First-principles data

r²SCAN gives CaNiC (P4/mmm) a cell volume of 47.97 Å³ and a number of atoms in the cell of 3. vdW-DF-cx gives ZnInNO (Pmc21) a unit-cell volume (Z = 2) of 112.5 Å³. r2SCAN+rVV10 predicts that monoclinic Na₂LaScTe₄ (P2/m) has a volume of the unit cell (Z = 1) of 251.4 Å³. GGA-PBEsol predicts that orthorhombic ordered NaTa₀.₅Nb₀.₅O₃ (Pmm2) has a cell volume (10 atoms) of 122.6 Å³. r2SCAN+rVV10 predicts that Al2Sn3N4 (R3m) has a conventional cell volume (hexagonal axes, Z = 6) of 779.2 Å³ and a volume per atom of 14.43 Å³. HSE predicts that hexagonal RuGeSi (P6̄2m) has a conventional cell volume (9 atoms) of 129.2 Å³. r2SCAN+rVV10 gives monoclinic ordered Sn₂Se₀.₅S₂.₅ (Pm) a unit cell volume of 235.9 Å³, a number of atoms in the cell of 10 and a volume per atom of 23.59 Å³. GGA-PBEsol gives tetragonal Ir₃Co₄Pt (P4mm) a cell volume V of 99.23 Å³ and a number of formula units Z of 1. r2SCAN+SOC gives tetragonal ordered Sn₀.₅Si₀.₅P (I4̄2d) a unit cell volume (16 atoms) of 347.0 Å³. MACE-MPA-0+D3(BJ) (machine-learned potential) predicts that cubic Ba₂LaSbO₆ (Fm3̄m) has a cell volume of 655.2 Å³, a number of atoms in the cell of 40 and a volume per atom of 16.38 Å³. LDA predicts that orthorhombic Ni₃Pd (Pmm2) has a volume of the conventional unit cell (Z = 1) of 45.07 Å³. HSE predicts that monoclinic HfZr₅C₃O₂ (Cm) has a conventional cell volume of 297.6 Å³ and a number of atoms in the cell of 22. HSE predicts that orthorhombic Lu₂Mn₃NiSn₄ (C222) (remark: doubtful) has a unit cell volume (Z = 2) of 434.8 Å³. GGA-PBEsol gives orthorhombic NdNiAl₂ (Cmcm) a unit-cell volume (Z = 4) of 291.6 Å³ and a volume per atom of 18.23 Å³. r²SCAN predicts that CsPb2O4 (R3m) has a cell volume (hexagonal axes, 42 atoms) of 854.7 Å³ and a volume per atom of 20.35 Å³. r²SCAN gives MgRh4Zn2Ge (P4/mmm) a cell volume V of 109.0 Å³ and a number of formula units Z of 1. r²SCAN gives orthorhombic Ag₂SiO₃ (Cmc2₁) a unit cell volume (Z = 4) of 322.8 Å³. PET-OMat-S (machine-learned potential) gives tetragonal SrMgAg₅ (I4̄m2) a unit cell volume of 298.4 Å³ and a number of atoms in the cell of 14. PET-OMat-S (machine-learned potential) predicts that cubic NiZnGe₆N₆ (Fm3̄m) has a unit cell volume (56 atoms) of 1788 Å³. PET-OMat-S (machine-learned potential) gives half-Heusler HoAuPb a unit-cell volume of 317.3 Å³, a number of formula units Z of 4 and a volume per atom of 26.44 Å³. GGA-PBE gives PtNi3GeSi3 (Pm) a cell volume (8 atoms) of 107.8 Å³. r2SCAN+rVV10 gives monoclinic Cd(NO₃)Cl (Pc) a cell volume V (Z = 2) of 189.8 Å³ and a volume per atom of 15.82 Å³. SevenNet-0 (machine-learned potential) predicts that monoclinic NiPt₅GeSi₅ (Pm) has a unit cell volume of 176.7 Å³ and a number of atoms in the cell of 12. LDA gives In4NAs3 (Cmmm) a conventional cell volume of 315.3 Å³, a number of atoms in the cell of 16 and a volume per atom of 19.71 Å³. MACE-MPA-0 (machine-learned potential) predicts that rhombohedral Ni₃Al₃Ga (R3̄m) has a unit cell volume (hexagonal axes, Z = 3) of 283.6 Å³. GGA-PBE gives tetragonal SrPbTi₂O₆ (I4̄2m) a unit-cell volume (20 atoms) of 246.3 Å³ and a volume per atom of 12.31 Å³. r²SCAN gives Tb2Rh3Si (R-3m) a unit cell volume (hexagonal axes) of 309.6 Å³, a number of atoms in the cell of 18 and a volume per atom of 17.20 Å³. GGA-PBE gives orthorhombic YSc₂AlN₄ (Cccm) a cell volume (32 atoms) of 376.7 Å³. rev-vdW-DF2 predicts that cubic Ag₂MoO₄ (Fd3̄m) has a volume of the unit cell (56 atoms) of 810.3 Å³. r2SCAN+rVV10 gives orthorhombic K₂ZnCl₄ (Pnma) a volume of the unit cell (Z = 4) of 768.0 Å³. GGA-PBEsol gives orthorhombic ordered Hg₀.₄Zn₀.₆S₀.₄Te₀.₆ (Imm2) a volume of the conventional unit cell of 531.9 Å³, a number of atoms in the cell of 20 and a volume per atom of 26.59 Å³. HSE predicts that monoclinic ordered Sr₀.₅Ca₁.₅Si₀.₇₅Ge₀.₂₅ (Pm) has a cell volume V (12 atoms) of 351.0 Å³.